Calculated properties

hexagonal CaO in P6_3/mmc, temperature: 300, bands: hse06, doping: 19 by Boltzmann transport with scattering in proportion to the density of states (r2SCAN's bands fitted to HSE06's, with spin-orbit coupling) -> Seebeck coefficient at room temperature and an electron concentration of 10¹⁹ cm⁻³ (scattering rate proportional to the DOS) -309 uV/K, thermoelectric power for 10¹⁹ holes/cm³ at room temperature in the DOS scattering model 239 uV/K
tetragonal Pt2TeI2 in I-4m2, temperature: 300, doping: 19 by scattering in proportion to the density of states in r2SCAN with spin-orbit coupling -> Seebeck coefficient at room temperature and an electron concentration of 10¹⁹ cm⁻³ (scattering rate proportional to the DOS) -188 uV/K, thermoelectric power for 10¹⁹ holes/cm³ at room temperature in the DOS scattering model 422 uV/K
YHPo in P-6m2, temperature: 300, bands: hse06, doping: 19 by Boltzmann transport with scattering in proportion to the density of states (r2SCAN's bands fitted to HSE06's, without spin-orbit coupling) -> Seebeck coefficient at room temperature and an electron concentration of 10¹⁹ cm⁻³ (scattering rate proportional to the DOS) -86 uV/K, thermoelectric power for 10¹⁹ holes/cm³ at room temperature in the DOS scattering model 93 uV/K